Simulation summary

Q: What does DFT-r2SCAN give for Y2Zn17 [No. 166]?
A: The mean vibrational wavenumber of the Y sublattice is 134 1/cm and the mean vibrational wavenumber of the Zn sublattice is 142 1/cm.

Task: estimate the DFT-r2SCAN result for LaIrGe2 [No. 71].
Answer: absorptive part of the interband relative permittivity at 0.5 eV 43, absorptive part of the interband relative permittivity at 0.75 eV 29, absorptive part of the interband relative permittivity at 1 eV 27, absorptive part of the interband relative permittivity at 1.25 eV 18, absorptive part of the interband relative permittivity at 1.5 eV 17 and absorptive part of the interband relative permittivity at 2 eV 13

Q: What does DFT-r2SCAN give for AgZnCr4Se8 [No. 216] (T/K = 600) (remark: metallic, and in good metals electrons carry most of the heat; the lattice part leaves out scattering by electrons, so may be too high)?
A: The lattice thermal conductivity κ_L is 2.8 W m⁻¹ K⁻¹, the κ_L (isotopically pure) is 2.8 W m⁻¹ K⁻¹, the lattice thermal conductivity of a polycrystal with 100 nm grains is 1.8 W m⁻¹ K⁻¹, the phononic thermal diffusivity is 1.5 mm²/s, the C_V per unit volume is 1.91 MJ/(m³ K) and the heat-capacity-weighted relative anharmonic linewidth (% of phonon frequency) is 2.3.

Q: What does DFT-r2SCAN give for the (100) facet of Nb2PdSi2 [No. 127] (slab thickness = 12.8 Å)?
A: The D(E) averaged from about 0.2 eV below to about 0.2 eV above E_F is 0.660 states/eV per atom.

Q: What does r2SCAN+rVV10 give for monoclinic tantalum trisulfide (10-2) on top of cubic scandium fluoride (110) (remark: this method failed a lab check: work of separation)?
A: The work of separation is 0.252 J m⁻².

Q: What does DFT-HSE06 give for N on Se's site in HgBeSe2 [Pna21] (site 4a at 0.05 0.6 0.67)?
A: The transition level (1+/1-) above E_v is 0.38 eV and the transition level (1+/1-) below E_c is 1.54 eV.

Task: estimate the DFT-PBEsol result for Ni4InGe3 [No. 229].
Answer: average volume per atom 13 Å³ per atom

Task: estimate the DFT-r2SCAN result for ordered Mg0.4Cd0.6S0.4Te0.6 [No. 44].
Answer: m_h* (harmonic average over directions) 0.531 m₀